First-principles data

* La2PdRhO6 (C2/m): HSE06 hybrid DFT computed E_gap 1.73 eV
* Co2Li4OF7 (Pc): r2SCAN+U first-neighbor distance r(Co–O) 1.74 Å, first-neighbor distance r(Li–F) 1.89 Å
* 9R perovskite BaSiO3, H interstitial (H_i), in the growth limit that most favours this defect: r2SCAN with HSE06 band edges formation energy at the VBM for charge state +1 -1.14 eV, formation energy at the VBM for charge state 0 2.91 eV, formation energy at the VBM for charge state -1 5.20 eV
* InRh8Sb2 (Immm), 121Sb Mössbauer parameters: r2SCAN meta-GGA Sb Mössbauer shift δ (w.r.t. InSb) 2.38 mm/s, Mössbauer quadrupole coupling of antimony 2.06 mm/s, Sb-site Vzz -4.70 ×10²¹ V/m², EFG asymmetry (Sb) 0.37
* Zn17Er2 (R-3m): r2SCAN meta-GGA real part ε1 of the complex permittivity for 633 nm light -0.92, ε″(633 nm) 28
* anorthite (CaAl2Si2O8) (P-1), P on Si's site, site 2i at 0.48 0.75 0.95, in the growth that favours it most: r2SCAN with HSE06 band edges formation energy at the VBM for charge state +1 -3.54 eV, formation energy at the VBM for charge state -1 8.02 eV
* Ga2MoO10Se2 (Pnma): r2SCAN meta-GGA K/G 1.54, longitudinal sound velocity 4.28 km/s, speed of sound (transverse waves) 2.53 km/s, vm 2.80 km/s, Debye temp. 352 K, minimum lattice thermal conductivity κ_min 0.92 W m⁻¹ K⁻¹
* ZrLaGe (I4/mmm): r2SCAN meta-GGA ⟨q_Bader⟩(La) 1.20 e, ⟨q_Bader⟩(Zr) 0.75 e, ⟨q_Bader⟩(Ge) -1.94 e
* Ir9La2B6 (P6/mmm): r2SCAN meta-GGA 400–700 nm absorption cross section per volume of a sphere in water in the small-particle limit 13 μm²/μm³, 700–1350 nm absorption cross section per volume of a sphere in water in the small-particle limit 5.8 μm²/μm³
* Rh2CuSe4 (C2/m): r2SCAN meta-GGA L* 78, a* value -3, CIELAB b* (+ yellow, − blue) 0.00, C* value in CIELAB color space 3
* Be2YCsBr8 (R-3): r2SCAN+rVV10 in-plane (ab) hole effective mass 4.3 m0
* CaC6 (R-3m), electrons: HSE06 with spin–orbit coupling Seebeck coefficient (1e+18 cm⁻³ doping, 600 K) -3 uV/K, Seebeck coefficient (1e+19 cm⁻³ doping, 600 K) -3 uV/K, Seebeck coefficient (1e+20 cm⁻³ doping, 600 K) -3 uV/K, Seebeck coefficient (1e+21 cm⁻³ doping, 600 K) -3 uV/K
* Ag10LaBa (Pmmm): r2SCAN meta-GGA La NQCC (absolute value) 42.7 MHz, highest nuclear quadrupole resonance frequency of lanthanum 9.10 MHz
* Zn2Rb2AsP (P-6m2), As-site vacancy (V_As): r2SCAN+rVV10 with HSE06 band edges number of unpaired spins in charge state +1 0.00, number of unpaired spins in charge state 0 1, number of unpaired spins in charge state -1 2
* AuCo2Sc4, slab cut parallel to the (0001) plane, ~14 Å thick, indexed on the ordered crystal's axes, outermost Sc replaced by Y: r2SCAN meta-GGA density of states within about 0.2 eV of the Fermi energy 0.602 states/eV per atom
* CoZr6N4 (Cmcm): r2SCAN meta-GGA first-neighbor distance r(Zr–N) 2.24 Å, first-neighbor distance r(Co–Zr) 2.55 Å
* Tb(0001)/cubic GeTe(111): r2SCAN+rVV10 (remark: this method failed a lab check: work of separation) W_sep 2.49 J m-2
* ZnCdTe2 (Cm), Zn on the Cd site (Zn_Cd), under growth conditions most conducive to the defect, on the 2a site at (0.24, 0, 0.91): r2SCAN+rVV10 with HSE06 band edges formation energy at the VBM for charge state 0 -0.01 eV
* V8N(100)/GaSb(110): r2SCAN+rVV10 shortest interatomic distance across the interface 2.44 Å, potential step due to the interface dipole 0.548 eV
* Zr5CSb3 (P63/mcm): r2SCAN meta-GGA unscreened intraband plasma energy 2.22 eV, minimum principal-axis bare plasma energy ħω_p,min 1.85 eV, first (lowest) plasmon energy 18.22 eV, solar absorptance αs (opaque) 46 %, luminous transmittance T_lum for a 10 nm thin film 23 %, width of the hyperbolic region 0.00 eV
* lillianite Bi2Pb3S6: rVV10 (remark: from a calculation that gave no moduli) C11 93.2 GPa, C12 41.9 GPa, C13 33.2 GPa, C33 84.9 GPa, C44 -0.1 GPa, C66 36.1 GPa
* Al5As4Sb (R3m): DFT (PBEsol) transverse elastic wave velocity in the polycrystal 3.090 km/s, θD^el 354.6 K
* Pt2MnMo (P4/mmm): r2SCAN meta-GGA Mn NQCC (absolute value) 6.66 MHz, highest nuclear quadrupole resonance frequency of manganese 2.00 MHz
* EuNaCs2Br6 (Fm-3m): r2SCAN+rVV10 energy above the convex hull 0.0 meV atom⁻¹, cohesive energy 3.36 eV per atom, D_calc 4.23 g/cc